First-principles data

formula & symmetry & system & method & result & expt. \\
\hline
LaIn3 & Pm-3m & - & r²SCAN+rVV10 & net magnetic moment 0.00 μB per atom & - \\
UO2Cl & Pmma & - & r²SCAN+rVV10 & formation energy -3.09 eV per atom & UO2Cl (phase not stated): formation enthalpy = -1169.4 kJ/mol (298 K) \\
thortveitite-type As$_2$Mg$_2$O$_7$ & C2/m & - & an independent-particle absorption spectrum (r²SCAN, shifted to HSE06's gap) & photon energy at which absorption reaches 1 per μm 5.58 eV; electronic permittivity by independent particles 2.90; Abbe number 56.1; spread of the onset of absorption between polarisations 0.76 eV; calculated height of the onset of absorption above the band gap 0.06 eV & - \\
BSiW$_2$ & P$\bar{6}$m2 & - & PBEsol & elastic constant C13 199.7 GPa; elastic constant C33 496.5 GPa; elastic constant C44 204.8 GPa; Drude plasma energy (mean over directions) 4.798 eV; Drude plasma energy (in the basal plane) 4.404 eV; Drude plasma energy (along c) 5.501 eV & - \\
ZrS2 & I41/amd & - & HSE06@PBE & calculated band gap 1.18 eV & ZrS2 (phase not stated): band gap = 1.68 eV (indirect) \\
CuKPtS$_3$ & Cmcm & - & PBE & density 5.13 g/cm³; energy above competing phases 105 meV/atom; cohesive energy 3.67 eV/atom; states at Fermi level 0.36 per eV per atom & - \\
CuGaO$_4$Si & Cc & (001)-plane biaxial strain: -1.5% & PBE & lowest optical phonon at the zone centre (negative if imaginary) 81.46 cm⁻¹ & - \\
Na2IrH7 & Cmcm & - & r²SCAN & net magnetic moment 0.00 μB per atom & - \\